Simulation summary

| Formula | Space group | Functional | Result |
|---|---|---|---|
| Y2Fe3Ga9 | Cmcm | DFT-r2SCAN | principal component of the electric field gradient at the yttrium site 2.05 ×10²¹ V/m²; η of the EFG at Y 0.61 |
| zinc indium selenide | P3m1 | r2SCAN+rVV10 | principal component of the electric field gradient at the zinc site 7.05 ×10²¹ V/m²; η of the EFG at Zn 0.00; magnitude of CQ(Zn) 20.8 MHz; highest Zn NQR frequency 6.24 MHz |
| Zn4Ga2Al | R-3m | DFT-r2SCAN | principal component of the electric field gradient at the gallium site -1.45 ×10²¹ V/m²; η of the EFG at Ga 0.00; magnitude of CQ(Ga) 5.98 MHz; highest Ga NQR frequency 2.99 MHz; principal component of the electric field gradient at the aluminum site 0.59 ×10²¹ V/m²; η of the EFG at Al 0.00 |
| CsSi(P₂O₇)F | P2₁ | DFT-r2SCAN | principal component of the electric field gradient at the fluorine site 12.4 ×10²¹ V/m²; η of the EFG at F 0.06 |
| CaRhPtSi₂ | I4̄m2 | DFT-r2SCAN | principal component of the electric field gradient at the calcium site -0.97 ×10²¹ V/m²; η of the EFG at Ca 0.00; magnitude of CQ(Ca) 0.953 MHz; highest Ca NQR frequency 0.204 MHz; principal component of the electric field gradient at the rhodium site -3.64 ×10²¹ V/m²; η of the EFG at Rh 0.00 |
| SmTiO₃Cl | C2/m | DFT-r2SCAN | principal component of the electric field gradient at the titanium site 4.57 ×10²¹ V/m²; η of the EFG at Ti 0.34; magnitude of CQ(Ti) 27.3 MHz; highest Ti NQR frequency 5.78 MHz; principal component of the electric field gradient at the chlorine site 1.00 ×10²¹ V/m²; η of the EFG at Cl 0.99 |
| Fe₃Rh₄Ga | P4/mmm | DFT-r2SCAN | principal component of the electric field gradient at the rhodium site 1.16 ×10²¹ V/m²; η of the EFG at Rh 0.75; principal component of the electric field gradient at the gallium site 0.20 ×10²¹ V/m²; η of the EFG at Ga 0.00; magnitude of CQ(Ga) 0.807 MHz; highest Ga NQR frequency 0.403 MHz |
| C18H26MgN8O10S2 | P-1 | r2SCAN+rVV10 | principal component of the electric field gradient at the magnesium site -0.62 ×10²¹ V/m²; η of the EFG at Mg 0.94; magnitude of CQ(Mg) 2.97 MHz; highest Mg NQR frequency 0.792 MHz; principal component of the electric field gradient at the sulfur site -23.8 ×10²¹ V/m²; η of the EFG at S 0.86 |
| Pt₂InSn | Pmmn | DFT-r2SCAN | principal component of the electric field gradient at the indium site 7.51 ×10²¹ V/m²; η of the EFG at In 0.29; magnitude of CQ(In) 140 MHz; highest In NQR frequency 23.2 MHz; principal component of the electric field gradient at the tin site 7.50 ×10²¹ V/m²; η of the EFG at Sn 0.19 |
| Y₂ScSi₂ | Immm | DFT-r2SCAN | principal component of the electric field gradient at the silicon site -3.06 ×10²¹ V/m²; η of the EFG at Si 0.87 |
| CaMnAl9 | P63/mmc | DFT-r2SCAN | principal component of the electric field gradient at the calcium site -0.87 ×10²¹ V/m²; η of the EFG at Ca 0.00; magnitude of CQ(Ca) 0.862 MHz; highest Ca NQR frequency 0.185 MHz; principal component of the electric field gradient at the manganese site -2.73 ×10²¹ V/m²; η of the EFG at Mn 0.00 |
| MnIn₂F₈ | C2/m | r2SCAN+U | principal component of the electric field gradient at the manganese site -5.61 ×10²¹ V/m²; η of the EFG at Mn 0.95; magnitude of CQ(Mn) 44.7 MHz; highest Mn NQR frequency 11.9 MHz; principal component of the electric field gradient at the indium site -8.76 ×10²¹ V/m²; η of the EFG at In 0.29 |
| NaTl₂AsO₄ | P2₁/m | DFT-r2SCAN | principal component of the electric field gradient at the sodium site 0.40 ×10²¹ V/m²; η of the EFG at Na 0.98; magnitude of CQ(Na) 1.02 MHz; highest Na NQR frequency 0.584 MHz; principal component of the electric field gradient at the arsenic site -1.29 ×10²¹ V/m²; η of the EFG at As 0.30 |
| NbO-type molybdenum mononitride | - | DFT-r2SCAN | principal component of the electric field gradient at the molybdenum site 2.10 ×10²¹ V/m²; η of the EFG at Mo 0.00; magnitude of CQ(Mo) 1.12 MHz; highest Mo NQR frequency 0.335 MHz; principal component of the electric field gradient at the nitrogen site 1.20 ×10²¹ V/m²; η of the EFG at N 0.00 |
| Ge₂AsS₂ | C2/m | r2SCAN+rVV10 | principal component of the electric field gradient at the arsenic site -7.45 ×10²¹ V/m²; η of the EFG at As 0.73; magnitude of CQ(As) 56.0 MHz; highest As NQR frequency 30.4 MHz |
| LaFe₅Al₇ | Imm2 | DFT-r2SCAN | principal component of the electric field gradient at the lanthanum site 9.47 ×10²¹ V/m²; η of the EFG at La 0.41; magnitude of CQ(La) 47.2 MHz; highest La NQR frequency 9.94 MHz |
| Zr₅Sb₃N | P6₃/mcm | DFT-r2SCAN | principal component of the electric field gradient at the antimony site -15.6 ×10²¹ V/m²; η of the EFG at Sb 0.90; magnitude of CQ(Sb) 205 MHz; highest Sb NQR frequency 55.1 MHz; principal component of the electric field gradient at the nitrogen site -0.63 ×10²¹ V/m²; η of the EFG at N 0.00 |
| Y₄Ir₇Sn₆ | Im3̄m | DFT-r2SCAN | principal component of the electric field gradient at the yttrium site 14.4 ×10²¹ V/m²; η of the EFG at Y 0.00; principal component of the electric field gradient at the tin site 0.78 ×10²¹ V/m²; η of the EFG at Sn 0.00 |
| CaPd₃Pt₂ | P6/mmm | DFT-r2SCAN | principal component of the electric field gradient at the calcium site 3.55 ×10²¹ V/m²; η of the EFG at Ca 0.00; magnitude of CQ(Ca) 3.51 MHz; highest Ca NQR frequency 0.751 MHz |
| NiRh₂Se₂ | Ibam | DFT-r2SCAN | principal component of the electric field gradient at the nickel site -3.87 ×10²¹ V/m²; η of the EFG at Ni 0.73; magnitude of CQ(Ni) 15.2 MHz; highest Ni NQR frequency 8.23 MHz; principal component of the electric field gradient at the rhodium site 3.63 ×10²¹ V/m²; η of the EFG at Rh 0.73 |
| ZrNi₉Zn₂ | P4/mmm | DFT-r2SCAN | principal component of the electric field gradient at the zirconium site 0.39 ×10²¹ V/m²; η of the EFG at Zr 0.00; magnitude of CQ(Zr) 1.67 MHz; highest Zr NQR frequency 0.502 MHz; principal component of the electric field gradient at the zinc site 0.13 ×10²¹ V/m²; η of the EFG at Zn 0.00 |
| Ac₃PN₅ | I4/mcm | DFT-r2SCAN | principal component of the electric field gradient at the phosphorus site -1.15 ×10²¹ V/m²; η of the EFG at P 0.00 |
| Sc₄IrZnGa₂ | R3̄m | DFT-r2SCAN | principal component of the electric field gradient at the zinc site -1.29 ×10²¹ V/m²; η of the EFG at Zn 0.00; magnitude of CQ(Zn) 3.81 MHz; highest Zn NQR frequency 1.14 MHz; principal component of the electric field gradient at the gallium site 1.23 ×10²¹ V/m²; η of the EFG at Ga 0.00 |
| RbK₂RhH₆ | Fm3̄m | DFT-r2SCAN | principal component of the electric field gradient at the rubidium site 0.00 ×10²¹ V/m²; principal component of the electric field gradient at the potassium site 0.00 ×10²¹ V/m²; principal component of the electric field gradient at the rhodium site 0.00 ×10²¹ V/m²; principal component of the electric field gradient at the hydrogen site 1.24 ×10²¹ V/m²; η of the EFG at H 0.00; magnitude of CQ(H) 0.086 MHz |
| RaCuFeCmO₅ | P4mm | r2SCAN+U | principal component of the electric field gradient at the iron site -1.01 ×10²¹ V/m²; η of the EFG at Fe 0.22 |
| Mn₂Ni₄Zn₂C | I4/mmm | DFT-r2SCAN | principal component of the electric field gradient at the manganese site -6.73 ×10²¹ V/m²; η of the EFG at Mn 0.00; magnitude of CQ(Mn) 53.7 MHz; highest Mn NQR frequency 16.1 MHz; principal component of the electric field gradient at the nickel site 2.63 ×10²¹ V/m²; η of the EFG at Ni 0.67 |
| Hf₂Fe₅SiB₂ | P4/mbm | DFT-r2SCAN | principal component of the electric field gradient at the hafnium site -13.7 ×10²¹ V/m²; η of the EFG at Hf 0.86; magnitude of CQ(Hf) 1118 MHz; highest Hf NQR frequency 221 MHz; principal component of the electric field gradient at the silicon site 1.71 ×10²¹ V/m²; η of the EFG at Si 0.43 |
| Sc₆C₃S | P2₁/m | DFT-r2SCAN | principal component of the electric field gradient at the sulfur site 2.01 ×10²¹ V/m²; η of the EFG at S 0.50; magnitude of CQ(S) 3.37 MHz; highest S NQR frequency 1.76 MHz |
| Sc₄BSe₃ | Cmmm | DFT-r2SCAN | principal component of the electric field gradient at the boron site -0.13 ×10²¹ V/m²; η of the EFG at B 0.55; magnitude of CQ(B) 0.124 MHz; highest B NQR frequency 0.065 MHz |
| Ti₅TaCo₄ | P4/mmm | DFT-r2SCAN | principal component of the electric field gradient at the tantalum site 3.26 ×10²¹ V/m²; η of the EFG at Ta 0.00; magnitude of CQ(Ta) 250 MHz; highest Ta NQR frequency 53.5 MHz |
| Mg₂NiRuGe₂ | Ibam | DFT-r2SCAN | principal component of the electric field gradient at the magnesium site -1.12 ×10²¹ V/m²; η of the EFG at Mg 0.14; magnitude of CQ(Mg) 5.37 MHz; highest Mg NQR frequency 1.60 MHz; principal component of the electric field gradient at the nickel site 0.97 ×10²¹ V/m²; η of the EFG at Ni 0.99 |
| platinum monoboride | P1̄ | DFT-r2SCAN | principal component of the electric field gradient at the boron site 0.84 ×10²¹ V/m²; η of the EFG at B 0.76; magnitude of CQ(B) 0.828 MHz; highest B NQR frequency 0.452 MHz |